Computed values

Crystal; Space group; Case; Functional; Result; experiment
Ir2Si; Fm-3m; -; isotropic Eliashberg theory in r²SCAN; superconducting critical temperature Tc from the isotropic Eliashberg equations 1.4 K; -
Ta4ReC4; I4/m, tetragonal; spin-orbit: if heavy; Eliashberg theory (on r²SCAN's linear response, with PBEsol's spin-orbit correction); "superconducting critical temperature Tc from the isotropic Eliashberg equations 5.6 K; anisotropic Eliashberg Tc (r2SCAN, with any spin-orbit correction) 5.6 K; electron-phonon coupling strength 0.79; r2SCAN logarithmically averaged phonon energy ħω_log, with the spin-orbit coupling correction if any 15.4 meV; Sommerfeld coefficient γ (r2SCAN, SOC-corrected where applicable) 10.75 mJ/(mol K²); London magnetic penetration depth of the defect-free crystal (r2SCAN plus any SOC correction) 63 nm"; -
TiV2C3; P-3m1; spin-orbit: if heavy; isotropic Eliashberg theory in r²SCAN; superconducting critical temperature Tc from the isotropic Eliashberg equations 13.6 K; -
NiAs-type PtSb; P63/mmc, hexagonal; spin-orbit: if heavy; Eliashberg theory (on r²SCAN's linear response, with PBEsol's spin-orbit correction); "superconducting critical temperature Tc from the isotropic Eliashberg equations 2.0 K; anisotropic Eliashberg Tc (r2SCAN, with any spin-orbit correction) 2.5 K; electron-phonon coupling strength 0.68; r2SCAN logarithmically averaged phonon energy ħω_log, with the spin-orbit coupling correction if any 8.1 meV; Sommerfeld coefficient γ (r2SCAN, SOC-corrected where applicable) 3.68 mJ/(mol K²); London magnetic penetration depth of the defect-free crystal (r2SCAN plus any SOC correction) 42 nm"; superconducting temperature 2.1 K (B8_1)
Ga2Se; P-3m1, trigonal; -; isotropic Eliashberg theory in r²SCAN; superconducting critical temperature Tc from the isotropic Eliashberg equations 3.8 K; -